DFT results

When Tl2W6Te3S3 in P-62m is calculated with r2SCAN, the cell volume V (14 atoms) is 344.3 Å³ and the volume per atom is 24.59 Å³.
We ran MACE-MPA-0 (machine-learned potential) on Pb$_2$ZrSnSe$_6$ in No. 8 and found that its cell volume V is 696.5 Å³ and its number of formula units Z is 2.
When GaS in No. 166 is calculated with rev-vdW-DF2, the cell volume V (hexagonal axes, Z = 6) is 263.2 Å³.
We ran optB88-vdW on cubic BaF$_2$ in No. 225 and found that its cell volume V is 237.4 Å³ and its number of atoms in the cell is 12.
We ran HSE12s on ScPt$_2$Ga$_4$ in No. 166 and found that its cell volume V (hexagonal axes, Z = 3) is 347.9 Å³ and its volume per atom is 16.56 Å³.
We ran PBE on half-Heusler ScPtSb in No. 216 and found that its cell volume V (12 atoms) is 261.1 Å³ and its volume per atom is 21.76 Å³.
We ran r2SCAN on Nb$_2$Co$_3$Ge in No. 194 and found that its cell volume V (Z = 2) is 163.9 Å³.
When Au$_3$Bi$_5$Sb in No. 157 is calculated with PET-OMat-S (machine-learned potential), the cell volume V (Z = 1) is 244.7 Å³ and the volume per atom is 27.19 Å³.
When Cs$_3$TmSc$_2$Te$_6$ in No. 12 is calculated with r2SCAN+rVV10, the cell volume V is 869.5 Å³ and the number of formula units Z is 2.
When Nb2MoIr in P4/mmm is calculated with r2SCAN, the cell volume V (Z = 1) is 65.56 Å³ and the volume per atom is 16.39 Å³.
We ran PET-OMAD-S (machine-learned potential) on PdInSn in No. 216 and found that its cell volume V is 260.1 Å³ and its number of atoms in the cell is 12.
When CdTeF$_6$ in No. 148 is calculated with r2SCAN, the cell volume V (hexagonal axes, 24 atoms) is 391.4 Å³ and the volume per atom is 16.31 Å³.
We ran r2SCAN+rVV10 on Ag2HgSnSe2S2 in Pc and found that its cell volume V (16 atoms) is 414.7 Å³ and its volume per atom is 25.92 Å³.
When MoMnRh$_{14}$ in No. 123 is calculated with r2SCAN, the cell volume V (16 atoms) is 221.1 Å³.
When Mg$_2$ZnP$_2$ in No. 156 is calculated with r2SCAN, the cell volume V (5 atoms) is 91.60 Å³.
When PdAs$_4$ in No. 14 is calculated with r2SCAN, the cell volume V is 203.5 Å³ and the number of formula units Z is 2.
We ran r2SCAN+D4 on AgIO$_3$ in No. 61 and found that its cell volume V is 591.6 Å³, its number of atoms in the cell is 40 and its volume per atom is 14.79 Å³.
We ran PBE on ordered Hf$_{0.5}$Ti$_{0.5}$O$_2$ in No. 113 and found that its cell volume V is 141.0 Å³ and its number of atoms in the cell is 12.
When Ca$_2$PI in No. 166 is calculated with PBE, the cell volume V (hexagonal axes, 12 atoms) is 360.4 Å³.
We ran PBEsol on L10 MgIn and found that its cell volume V (Z = 1) is 44.96 Å³.
We ran SCAN on Sr$_2$CdSeO$_6$ in No. 225 and found that its cell volume V (Z = 4) is 511.7 Å³ and its volume per atom is 12.79 Å³.
When CdTaVO$_6$ in No. 8 is calculated with SevenNet-0 (machine-learned potential), the cell volume V (18 atoms) is 236.1 Å³ and the volume per atom is 13.12 Å³.
When Al2Tl2SSe3 in P3m1 is calculated with r2SCAN+SOC, the cell volume V is 184.2 Å³, the number of atoms in the cell is 8 and the volume per atom is 23.02 Å³.
We ran r2SCAN on MnRhIr$_2$Si$_2$ in No. 6 and found that its cell volume V (12 atoms) is 166.1 Å³.